* trigonal NaCu4Se4 (space group P-3m1): PBEsol mean density of states in a window of roughly ±0.4 eV centred on EF 0.295 states/eV per atom
* tetragonal MgLi2SiS4 (space group I-42m): HSE06+BSE binding energy E_bind of the lowest momentum-direct exciton 0.733 eV, optical reflectance for 589 nm light 14.16 %, optical constant n at 589 nm 2.207
* orthorhombic YIrZn2 (space group Pnma): r2SCAN bare plasma frequency ωpl 2.62 eV, rms electron group velocity at EF 3.19 ×10⁵ m/s, λ × ρ0 25.1 ×10⁻¹⁶ Ω m², lowest plasma frequency ωp 2.22 eV, maximum Drude plasma frequency 3.08 eV, ρλ along the most favorable axis 17.7 ×10⁻¹⁶ Ω m²
* tetragonal Sc2MgNi3 (space group P4/mmm): r2SCAN rigidity modulus 46.0 GPa, Young modulus 120 GPa, transverse contraction ratio 0.31, ρ 5.35 g cm⁻³, bulk modulus B 106 GPa, universal anisotropy factor AU 0.30
* monoclinic BiRhTe (space group P2_1/c): r2SCAN unscreened Drude plasma frequency ħω_p 2.35 eV, smallest principal Drude plasma energy ħω_p 2.04 eV, energy of the lowest plasmon mode 17.48 eV, total solar absorptance of an opaque surface 48 %, visible transmittance T_vis at a film thickness of 10 nm 17 %, width of the energy range where the principal components of Re ε differ in sign 0.00 eV
* orthorhombic NbMo (space group Cmmm): MS2 mean density of states in a window of roughly ±0.2 eV centred on EF 0.618 states/eV per atom, average Fermi velocity 7.638 10⁵ m/s
* monoclinic Ta2W5 (space group C2/m): PET-OMAD-S (machine-learned potential) bulk elastic modulus 258 GPa
* monoclinic Ag2CuPdF6 (space group P2_1/c): r2SCAN+U ΔE_hull 12 meV/atom, ρ 6.28 g cm⁻³